r²SCAN predicts that the (0001) face of Zr₅GaSn₃ [P6₃/mcm] (terminated by ZrGa (out of Zr₂Ga) over Zr₃Sn₃) has a vacuum work function of 3.6 eV.
r²SCAN gives the (100) face of CaAuInGa [C2/m] (5.2 Å film) a vacuum work function of 3.2 eV.
r²SCAN gives the (0001) surface of NiAs-type NbS [P63/mmc] (ending in half a plane of S over Nb) a vacuum work function of 5.1 eV.
r2SCAN+rVV10 predicts that the (211) face of Cs₂CuO₂ [I4/mmm] has a vacuum work function of 2.9 eV.
r²SCAN gives the (100) surface of ErCu4Au [F-43m] (ending in Er over 2 Cu) a vacuum work function of 2.9 eV.
r²SCAN predicts that the (111) face of Sc₄NiRh [I422] has a vacuum work function of 3.3 eV.
r²SCAN gives the (110) face of ZrRu₃C [Pm3̄m] a vacuum work function of 4.3 eV.
GGA-PBEsol gives the (110) surface of ScInMnSe3 [Cmcm] (3.7 Å film) (remark: not the ground state) a vacuum work function of 4.3 eV.
r²SCAN gives the (011̄8) face of ZrTa₂C₂ [R3̄m] a vacuum work function of 3.5 eV.
r²SCAN gives the (10-10) surface of Ba3In [P63/m] a vacuum work function of 2.3 eV.
BLYP predicts that Al_Co in a sheet of CoPtSe₄ (1 in 6) (remark: doubtful) has a vacuum work function of 5.4 eV.
r²SCAN gives the (111) surface of cubic perovskite BaNbO3 [Pm-3m] (ending in BaO3 over Nb) a vacuum work function of 2.0 eV.
r²SCAN gives the (130) face of ScNi₄P₂ [Cmmm] (no spin) a vacuum work function of 4.2 eV.
r²SCAN predicts that the (100) surface of MgV6O15 [Cm] (ending in half a plane of O over O and O) has a vacuum work function of 7.2 eV.
r²SCAN gives the (111) face of L12 ZrAl₃ [Pm3̄m] (terminated by ZrAl₃ over ZrAl₃) a vacuum work function of 4.4 eV. Experiment gives ZrAl3 (phase not stated) a work function of 3.31 eV (1400 K, approximate).
LDA predicts that the (11-20) surface of InCrO2 [R-3m] (6.0 Å film) has a vacuum work function of 4.2 eV.
r²SCAN predicts that the (101̄1) face of BaPt₃ [R3̄m] (terminated by Pt over Ba) has a vacuum work function of 3.7 eV.
r2SCAN+rVV10 gives the (100) face of Nb₃Mo₇ [C2/m] a vacuum work function of 4.0 eV.
r²SCAN gives the (111) surface of Ti3In [Pm-3m] (11.9 Å film) a vacuum work function of 4.3 eV.
GGA-PBEsol predicts that the (101) surface of Co2CuAl3 [P4/mmm] (5.4 Å film) has a vacuum work function of 4.3 eV.
r²SCAN predicts that the (100) face of SrCoZn₂Ga [P4/mmm] (terminated by SrZn over CoZnGa) has a vacuum work function of 3.2 eV.
r²SCAN predicts that the (001) surface of La5Rh4 [Pnma] (ending in 2 La over 2 La and Rh) has a vacuum work function of 2.4 eV.
HSE06 gives the (110) surface of YZr2Zn [P4mm] (9.3 Å film) a vacuum work function of 3.3 eV.
r²SCAN gives the (10-11) surface of Ta4Nb3 [R-3m] (ending in half a plane of Nb over Nb and Ta) a vacuum work function of 3.8 eV.